First-principles data

[r2SCAN+rVV10] BaPdS2 (Cmcm), at 600 K: phonon thermal conductivity in the a direction inside one 100 nm grain = 0.79 W/(m·K), single-grain lattice thermal conductivity κl (b axis, 100 nm grain) = 0.67 W/(m·K), c-axis lattice thermal conductivity of a single 100 nm grain = 1.3 W/(m·K)
[r2SCAN+rVV10] Ni3P2 (P-4m2), +1% uniaxial strain along [100]: electronic density of states near the Fermi level (within about 0.2 eV) = 0.715 states/eV per atom, elastic strain energy = 0.393 meV atom⁻¹, stress along the uniaxial loading direction (positive for tension) = 0.939 GPa
[r2SCAN+rVV10 with HSE06 band edges] Sr2TbAlSe5 (Cmc21), Co atom occupying an Al lattice site (CoAl) (remark: 4f levels left out): charge-state transition level (+1/0) referenced to the VBM = 0.15 eV, donor ionization energy (+1/0) = 2.31 eV, acceptor ionization energy (0/-1) = 0.76 eV, charge-state transition level (0/-1) under the CBM = 1.71 eV, charge-state transition level (-1/-2) referenced to the VBM = 2.37 eV, charge-state transition level (-1/-2) under the CBM = 0.09 eV
[PET-OMat-S (machine-learned potential)] V2In (I4/mmm) (remark: without LO-TO splitting): ω_max(Γ) = 287 cm⁻¹